* Ag2AuV3S6 (No. 189): r²SCAN resistivity–mean free path product along the worst axis 768 ×10⁻¹⁶ Ω m²
* Ag2NiPdO4 (No. 10), at 300 K: r2SCAN+U a-axis phonon thermal conductivity κph 15 W m-1 K-1, lattice thermal conductivity along [010] 25 W m-1 K-1, lattice thermal conductivity along [001] 27 W m-1 K-1
* NiVAsO6 (P-31c): r2SCAN+U As 4p electron count per atom (filled states) 1.1, occupied As 4p band center relative to the valence band maximum -5.70 eV, O 2p electron count per atom (filled states) 4.9, occupied O 2p band center relative to the valence band maximum -2.88 eV
* TaCoGe (No. 129): PBEsol lowest Γ-point phonon frequency excluding acoustic modes (imaginary reported as negative) 93.54 cm-1
* LiGe2MoO6 (C2/c): r2SCAN+U net magnetization 0.0 μ_B/atom
* AgZn8Ga6 (No. 148): r²SCAN resistivity–mean free path product along the worst axis 13.0 ×10⁻¹⁶ Ω m²
* BiTeSe (C2/m): r2SCAN+rVV10 net magnetization 0.0 μ_B/atom
* IrF3 (R-3c), F vacancy: r2SCAN with HSE06 band edges (remark: further charges may be stable) ZPL energy for hole capture by the -1 charge state 1.62 eV, reorganisation energy λ for hole capture by a centre of charge -1 0.17 eV, mean phonon energy Eph for capture of a hole by the -1 charge state 38 meV, lower limit on the Huang–Rhys factor for hole capture by a center of charge -1 4.5, classical activation energy for non-radiative capture of a hole by the defect with charge -1 3.11 eV, PL band maximum ħω_max for radiative capture of a VBM hole in charge state -1 1.45 eV
* InAlSe2 (No. 8): r2SCAN+rVV10 density of states effective mass for electrons 0.28 m₀, NC (300 K) 3.7e+18 cm^-3, CB1–CB2 separation 1.90 eV, hole effective mass 0.55 m₀, density of states effective mass of holes 1.3 m₀, NV (300 K) 3.8e+19 cm^-3
* RbLi2P (No. 59): r²SCAN b-axis electron effective mass 0.27 m₀, electron effective mass along the c axis 0.28 m₀, effective mass of electrons along the crystallographic a axis 0.50 m₀
* lanthanum sesquiselenide (No. 62): r2SCAN+rVV10 average La vibrational frequency ωav 110 cm-1, average Se vibrational frequency ωav 131 cm-1
* MnPt3Se8 (No. 166): r2SCAN+rVV10 energy separation to the next valence band of the same spin 0.18 eV